Simulation summary

Compound; Space group; Theory; Cell volume [Å³]; Number of formula units Z
Cu2MgTe2; P-3m1, #164; r2SCAN; 109.1; 1